WIr3Ga2 in P4/mmm was studied in r²SCAN, where its electron occupation of the 5d subshell per tungsten atom equals 4.8, its tungsten 5d band centre (filled states only, Fermi level at zero) equals -3.51 eV, its electron occupation of the 5d subshell per iridium atom equals 8.0, its iridium 5d band centre (filled states only, Fermi level at zero) equals -3.53 eV, its electron occupation of the 4s subshell per gallium atom equals 1.0 and its gallium 4s band centre (filled states only, Fermi level at zero) equals -8.47 eV. AuBa4 in Pm-3m was studied in r²SCAN, where its real relative permittivity (n² − k²) at 633 nm equals -8.6 and its imaginary permittivity ε″ at 633 nm equals 7.9. InNi4Sb in Cmcm was studied in r²SCAN, where its resistivity–mean free path product along the worst axis equals 24.1 ×10⁻¹⁶ Ω m². Ta2Hf4K3N9 in C2/m was studied in r²SCAN, where its heat of formation equals -1.40 eV per atom. Within r²SCAN, CrFeRh2 in I-4m2 is found to have a spontaneous magnetization of 0.21 T and a spin polarization at E_F of 18 %. ZnMg3O4 in R-3m was studied in r²SCAN, where its frequency of the strongest Raman-active phonon equals 332 1/cm, its strongest Raman peak area as % of total spectral area equals 37, its Raman scattering efficiency S of the strongest mode equals 12 ×10⁻⁹ per cm per sr, its sum of the scattering efficiencies of all Raman lines equals 33 ×10⁻⁹ per cm per sr and its mean ε_∞ equals 3.34. ScHfNi2 in Amm2 was studied in r²SCAN, where its compression modulus equals 130 GPa. TaBa3KO6 in R-3c was studied in r²SCAN, where its magnitude of e²qQ/h at the Ba site equals 96.1 MHz, its highest Ba NQR frequency equals 48.1 MHz, its zz component of the Ta electric-field-gradient tensor in its principal axis system equals 3.39 ×10²¹ V/m², its asymmetry parameter η of the Ta EFG tensor equals 0.00, its magnitude of e²qQ/h at the Ta site equals 260 MHz and its highest Ta NQR frequency equals 55.7 MHz. Ru3Nb2Ca in P4/mmm was studied in HSE06, where its electronic density of states near the Fermi level (within about 0.2 eV) equals 0.179 states/eV per atom. Within r²SCAN+U, Co2ZnO4 in Fd-3m is found to have a net magnetization of 0.00 μB per atom. Within HSE06, Li4Fe2O5 in Cmmm is found to have a theoretical VBM–CBM gap of 3.44 eV. BaPaNbO6 in P-31c was studied in r²SCAN, where its zz component of the Nb electric-field-gradient tensor in its principal axis system equals 0.84 ×10²¹ V/m², its asymmetry parameter η of the Nb EFG tensor equals 0.00, its magnitude of e²qQ/h at the Nb site equals 6.53 MHz, its highest Nb NQR frequency equals 1.09 MHz, its zz component of the O electric-field-gradient tensor in its principal axis system equals -1.02 ×10²¹ V/m² and its asymmetry parameter η of the O EFG tensor equals 0.80. AlNi7As2 in I4/mmm was studied in r²SCAN, where its real relative permittivity (n² − k²) at 633 nm equals -9.6 and its imaginary permittivity ε″ at 633 nm equals 19. ZnGeO3 in Pmma was studied in r²SCAN, where its electron occupation of the 3d subshell per zinc atom equals 9.9, its centre of gravity of the occupied Zn 3d states with respect to the top of the valence band equals -4.79 eV, its electron occupation of the 4s subshell per germanium atom equals 0.5, its centre of gravity of the occupied Ge 4s states with respect to the top of the valence band equals -8.46 eV, its electron occupation of the 4p subshell per germanium atom equals 1.0 and its centre of gravity of the occupied Ge 4p states with respect to the top of the valence band equals -5.34 eV. GaInAg2Te4 in I-4 was studied in r²SCAN+rVV10, where its volume per atom equals 31.8 Å^3/atom. Within r²SCAN, Ta2Ti3C4 in P-3m1 is found to have a heat of formation of -0.91 eV per atom. HfTi2Pd2 in I4/mmm was studied in r²SCAN, where its real relative permittivity (n² − k²) at 633 nm equals -5.8 and its imaginary permittivity ε″ at 633 nm equals 24. V5B6 in Cmmm was studied in linear response in r²SCAN, where its λ_e-ph equals 0.24. Within HSE06+SOC, hole transport in Sr2BaAs4 in Fdd2 is found to have a thermoelectric power at 300 K and a carrier density of 1e+18 cm⁻³ of 632 uV/K, a thermoelectric power at 300 K and a carrier density of 1e+19 cm⁻³ of 435 uV/K, a thermoelectric power at 300 K and a carrier density of 1e+20 cm⁻³ of 241 uV/K and a thermoelectric power at 300 K and a carrier density of 1e+21 cm⁻³ of 76 uV/K. Ni2AgK3Cl9 in P-3m1 was studied in r²SCAN+U, where its net magnetization equals 0.00 μB per atom. Within HSE06+SOC, conduction electrons in pyrite-type Bi2Pt in Pa-3 is found to have a maximum PF/τ at 300 K of 2.1 ×10¹⁰ W/(m K² s), a maximum PF/τ at 600 K of 7.1 ×10¹⁰ W/(m K² s) and a maximum PF/τ at 900 K of 12 ×10¹⁰ W/(m K² s). Within r²SCAN, ZnPdTi in P-62m is found to have a mean local plus induced spin moment per Ti atom of 0.67 μ_B. Within r²SCAN+U, CaCuMgF6 in C2/c is found to have a shortest Cu–F distance of 1.91 Å, a shortest Mg–F distance of 1.96 Å and a shortest Ca–F distance of 2.26 Å. Within r²SCAN+rVV10, Bi3Y10Sb3 in P-62m is found to have an elastic modulus c11 of 132 GPa, an elastic modulus c12 of 55.3 GPa, an elastic modulus c13 of 30.3 GPa, an elastic modulus c33 of 121 GPa and an elastic modulus c44 of 35.8 GPa. VSiO9P2 in P4/ncc was studied in HSE06, where its maximum absolute local magnetic moment on V (atomic-sphere integration) equals 0.72 μ_B and its maximum absolute local magnetic moment on O (atomic-sphere integration) equals 0.12 μ_B. Within r²SCAN+rVV10 with HSE06 band edges, hexagonal AuSn(10-11) on a tetragonal CaO2(001) substrate (remark: this method failed a lab check: a barrier's change between two metals on one substrate) is found to have an E_c − E_F at the interface of 2.57 eV and an E_F − E_v at the interface of 2.54 eV. AlIrRuHf in F-43m was studied in HSE06+SOC, where its thermopower S (undoped, T = 300 K) equals 154 uV/K, its thermopower S (undoped, T = 600 K) equals 51 uV/K and its thermopower S (undoped, T = 900 K) equals 27 uV/K. Ir2Zn2B in P4/mbm was studied in r²SCAN, where its modulus of rigidity equals 76.2 GPa, its Young's modulus (Y) equals 205 GPa, its ν equals 0.34, its ρ equals 13.1 g/cm3, its bulk modulus B equals 213 GPa and its universal anisotropy factor A_U equals 0.58. Within r²SCAN, ThCaSi2O7 in C2 is found to have a heat of formation of -3.42 eV per atom. V_Si⁰ (next to 1 Ge, 1 Si and 2 Sn) in Si2GeSn in Imm2 (32-atom supercell, referenced to the pure elements) was studied in HSE06 (remark: doubtful: it includes the strain energy of another functional's geometry), where its formation energy E_f equals 1.95 eV. Within r²SCAN, InCu2Ho2 in P4/mbm is found to have a density of states at the Fermi energy of 0.75 per eV per atom. Bi3LaSc4O12 in P1 was studied in PBEsol, where its static dielectric constant κ equals 38.6.